compound	space group	theory	result
Na2MgS2	P-4m2	LAK	volume of the conventional unit cell (5 atoms) 120.6 Å³; volume per atom 24.12 Å³
Na2TiF6	P-31m	r²SCAN	unit-cell volume 114.7 Å³; number of formula units Z 1; volume per atom 12.74 Å³
Pd2CoNi	C2/m	r²SCAN	cell volume V 105.5 Å³; number of formula units Z 2
SrMg5In6	Cmmm	r²SCAN	conventional cell volume (Z = 2) 586.1 Å³
SrPtSn3	I4mm	PET-OMat-S (machine-learned potential)	volume of the conventional unit cell 270.8 Å³; number of atoms in the cell 10
La2NiGaO6	P21/c	r2SCAN+U	unit cell volume (Z = 2) 233.4 Å³
Li2FeWO6	P1	r2SCAN+U	volume of the conventional unit cell (Z = 1) 97.70 Å³
Na2BaHg3As3	P-62m	r²SCAN	volume of the unit cell (9 atoms) 252.5 Å³
Lu2AuO2F3	R-3m	r²SCAN	unit cell volume (hexagonal axes) 351.8 Å³; number of formula units Z 3; volume per atom 14.66 Å³
SmThN2	R-3m	r²SCAN	unit-cell volume (hexagonal axes, Z = 3) 201.5 Å³
V3Mo2O12	P-1	r²SCAN	unit cell volume (17 atoms) 208.8 Å³; volume per atom 12.28 Å³
ScNbGe	P4/nmm	HSE	unit cell volume 113.4 Å³; number of formula units Z 2